Simulation summary

Q: What does DFT-r2SCAN give for ScMgPd<sub>2</sub>Al<sub>2</sub> in P-3m1?
A: The Sc 3d electron count per atom (filled states) is 1.8, the mean energy of the filled scandium 3d states measured from the Fermi level is -1.97 eV, the Pd 4d electron count per atom (filled states) is 9.4, the mean energy of the filled palladium 4d states measured from the Fermi level is -3.73 eV, the Al 3p electron count per atom (filled states) is 2.5 and the mean energy of the filled aluminum 3p states measured from the Fermi level is -2.87 eV.